- palladium cobalt germanide (PdCoGe) (P4/nmm): SevenNet-l3i5 (machine-learned potential) unit cell volume (6 atoms) 84.65 Å³
- GaBAs2 (P-4m2): PBEsol cell volume V 71.33 Å³, number of atoms in the cell 4, volume per atom 17.83 Å³
- vanadium iron germanide (VFe14Ge) (Pm-3m): r2SCAN unit-cell volume 190.1 Å³, number of atoms in the cell 16
- ordered TiTe1.5S0.5 (Pm): r2SCAN+rVV10 unit cell volume (6 atoms) 154.7 Å³
- HfVMn2 (Fm-3m): PBEsol conventional cell volume 212.2 Å³, number of atoms in the cell 16
- Zn4MgS4O (Imm2): r2SCAN unit cell volume (Z = 2) 360.3 Å³, volume per atom 18.02 Å³
- Cs3La2CeTe6 (C2/m): r2SCAN+rVV10 unit cell volume (Z = 2) 1023 Å³, volume per atom 42.61 Å³
- lanthanum yttrium scandium oxide (LaYSc2O6) (I-42m): MACE-MPA-0+D3(BJ) (machine-learned potential) unit-cell volume 255.2 Å³, number of formula units Z 2
- intermetallic Nb12Cu3Pb (Fm-3): HSE06 unit cell volume (Z = 4) 1097 Å³, volume per atom 17.15 Å³
- CsCl-type MgLa: LAK unit cell volume (2 atoms) 65.94 Å³
- intermetallic Mg3Pt2ZnGa3 (P-62m): HSE06 cell volume V 147.6 Å³, number of atoms in the cell 9
- intermetallic PbBi (P-6m2): PBEsol unit-cell volume (Z = 1) 60.01 Å³, volume per atom 30.01 Å³